Simulation summary

r2SCAN predicts that La$_{2}$SiO$_{5}$ in C2/c, #15 has a low-frequency dielectric constant of 16.4. r2SCAN predicts that EuIn$_{2}$ in P6$_{3}$/mmc, #194 has a V$_{zz}$(Eu) of -1.04 ×10²¹ V/m², an electric field gradient asymmetry η at the europium nucleus of 0.00, a magnitude of the Eu quadrupole coupling constant of 22.7 MHz, a highest-frequency Eu NQR line of 6.81 MHz, a V$_{zz}$(In) of 4.44 ×10²¹ V/m² and an electric field gradient asymmetry η at the indium nucleus of 0.00.